Calculated properties

[r2SCAN meta-GGA] ZrAuGa (F-43m), +0.75% uniaxial strain along [001]: density = 9.654 g/cm³, mean distance to the nearest neighbour = 2.714 Å, shortest distance from Au to its first shell of neighbours = 2.714 Å, longest distance from Au to its first shell of neighbours = 2.714 Å, mean transverse strain = -0.274 %